compound	space group	functional	result
LaMoO4	P21/c, No. 14	hybrid DFT (HSE06)	formation energy -2.65 eV/atom
CuInSn	P21/m, No. 11	optB86b-vdW	calculated band gap 0.00 eV
Hf2Mn2Ga	P4/mbm, No. 127	DFT (r2SCAN)	magnetisation 0.71 T; spin polarisation at Fermi level 14 %
CoNi2	C2/m, No. 12	DFT (PBEsol)	magnetic moment 0.96 μB/atom
La2AgSi2	C2/m, No. 12	DFT (r2SCAN)	shear modulus 39.4 GPa; Young's modulus 99.7 GPa; Poisson ratio 0.26; density 5.96 g/cm³; hydrostatic bulk modulus 68.9 GPa; universal anisotropy index 0.34
Th2Ni11Zn6	R-3m	DFT (r2SCAN)	density 9.73 g/cm³; energy above competing phases 81 meV/atom; cohesive energy 4.06 eV/atom; states at Fermi level 0.54 per eV per atom
SrGe5(P2Se6)3	Pc, No. 7	r2SCAN+rVV10	density 4.46 g/cm³; energy above competing phases 45 meV/atom; cohesive energy 3.40 eV/atom
olivine-type LiNiAsO4	-	hybrid DFT (HSE06)	electronic permittivity 3.28; refractive index 1.81; birefringence 0.038; reflectance below the gap 0.083; electronic polarisability 7.62 Å³ per formula unit